First-principles data

## BaLuGaO₂S₂ [No. 62]
r2SCAN+U, at the ground state's structure results
estimated depth of the Ce³⁺ 5d level below the conduction band edge: 0.82 eV

## CaLaAl₃S₇ [No. 4]
PBEsol, at the ground state's structure results
estimated depth of the Ce³⁺ 5d level below the conduction band edge: 0.65 eV

## Cs₂NaGdH₄F₂ [No. 139]
PBEsol, at the ground state's structure results
estimated depth of the Ce³⁺ 5d level below the conduction band edge: 0.82 eV